Simulation summary

Ag2Cs3LiTe3 [Cmcm] by r2SCAN+rVV10 -> total spin moment 0.00 μB/formula unit
Ta7Nb8C16Bi [P-1] by DFT-r2SCAN -> magnetic moment per formula unit 0.00 μB
AgBiTe2 [R-3m] by rev-vdW-DF2 -> total magnetic moment 0.00 μB per formula unit
Al5As3S3 [Cm] by HSEsol -> total magnetic moment 0.00 μB per formula unit
BFeRe [Pnma] by DFT-PBE -> net magnetic moment 0.00 μB per formula unit
Ba2Rh3Sn5 [Ibam] by DFT-r2SCAN -> total magnetic moment 0.00 μB/formula unit
B4CrTaTi4 [P3m1] by DFT-PBEsol (remark: another spin order may be lower) -> magnetic moment 1.33 μB per formula unit
Co2Cu2NiPt3 [P-1] by HSE12 (remark: another spin order may be lower) -> net moment 5.69 μB/formula unit
BaO6RhSc [P-31c] by DFT-PBEsol (remark: another spin order may be lower) -> total spin moment 1.95 μB/formula unit
CeCl6Sn [P-31c] by r2SCAN+rVV10 -> magnetic moment per formula unit 0.00 μB
B38LiN38 [P-3] by r2SCAN+rVV10 (remark: the magnetic order is undecided) -> magnetic moment 1.00 μB per formula unit
AgKO2 [C2/m] by r2SCAN+rVV10 -> total magnetic moment per formula unit 0.00 μ_B